Sr2AgAuO4 (C2/m) by DFT (r2SCAN) → unit cell volume 249.9 Å³, number of atoms in the cell 16
Pd4Au3Pb (P4/mmm) by DFT (r2SCAN) → cell volume 270.4 Å³, number of atoms in the cell 16
Ba2FeGe2O7 (P-421m) by r2SCAN+U → unit cell volume (Z = 2) 398.4 Å³
C₁₂H₁₆Cl₂AgN₄O₈ (No. 2) by rVV10 → cell volume V (43 atoms) 424.0 Å³
Rh₆HoGe₄ (No. 187) by DFT (r2SCAN) → conventional cell volume (Z = 1) 168.3 Å³
Ta₂P₃ (No. 12) by PET-OMat-S (machine-learned potential) → unit cell volume (20 atoms) 353.5 Å³
Bi₆Cu₂Mn₇Sb₂ (No. 164) by r2SCAN+rVV10 → conventional cell volume (17 atoms) 379.4 Å³
GaPO₃S (No. 1) by DFT (r2SCAN) → cell volume V 100.7 Å³, number of formula units Z 1
Be₂CaP₂ (No. 164) by DFT (r2SCAN) → cell volume V 80.32 Å³, number of atoms in the cell 5
SnSr₄Se₅ (No. 166) by hybrid DFT (HSE06) → cell volume V (hexagonal axes) 908.3 Å³, number of formula units Z 3
LaNiAs (I41md) by DFT (LDA) → unit cell volume 233.3 Å³, number of formula units Z 4
Ga₂Al₂As₃Bi (No. 8) by DFT (PBEsol) → unit cell volume 398.7 Å³, number of formula units Z 2, volume per atom 24.92 Å³
Y₂Ba₃P₄ (No. 15) by DFT (r2SCAN) → cell volume V (36 atoms) 1053 Å³, volume per atom 29.24 Å³
SnBa₃S₄O (No. 160) by MACE-MPA-0 (machine-learned potential) → volume of the conventional unit cell (hexagonal axes) 834.8 Å³, number of formula units Z 3, volume per atom 30.92 Å³
Bi₂AgF₈ (No. 12) by WC → unit-cell volume (Z = 2) 295.5 Å³
Ti3S5Se (P3m1) by r2SCAN+D3(BJ) → volume of the unit cell 175.7 Å³, number of atoms in the cell 9
NiPdSi₄ (No. 166) by DFT (PBEsol) → unit cell volume (hexagonal axes, 18 atoms) 260.8 Å³, volume per atom 14.49 Å³
ullmannite-type IrSbSe by DFT (r2SCAN) → cell volume 241.7 Å³, number of formula units Z 4
Ni₂Mo (No. 227) by HSEsol (remark: doubtful: a missing or small moment may come from starting with too little spin, or none) → unit cell volume 277.2 Å³, number of atoms in the cell 24
MgGd₂La₂CaSi₂O₁₂ (No. 142) by DFT (r2SCAN) → volume of the conventional unit cell (160 atoms) 2197 Å³, volume per atom 13.73 Å³
RhLaLiSb (No. 216) by optB88-vdW → conventional cell volume 328.9 Å³, number of atoms in the cell 16
WHfO₄ (No. 123) by PET-OMat-S (machine-learned potential) → cell volume 65.02 Å³, number of atoms in the cell 6, volume per atom 10.84 Å³
Hg₄KAs₃ (No. 123) by DFT (PBE) → unit cell volume 216.4 Å³, number of atoms in the cell 8
AuNa₂As (No. 63) by r2SCAN+rVV10 → unit cell volume 351.5 Å³, number of formula units Z 4